Calculated properties

Q: What does PET-OMat-S (machine-learned potential) give for Sc$_2$SeS (R$\bar{3}$m, No. 166)?
A: The unit cell volume (hexagonal axes) is 230.6 Å³ and the number of atoms in the cell is 12.

Task: estimate the r²SCAN result for Y6Pd2Zn (Immm).
Answer: unit cell volume (36 atoms) 940.7 Å³